ScTi₂Fe₃ (space group P4/mmm) / DFT-PBEsol / unit-cell volume (Z = 1) 78.20 Å³ / volume per atom 13.03 Å³